First-principles data

crystal, symmetry, method, remark, RPA energy of the ferromagnetic state relative to the most stable antiparallel order [meV per magnetic atom]
LiV4O5F7, P1, derived from the RPA on the spins' coupling (on r2SCAN+U's orbitals), too small to rank the orders, 2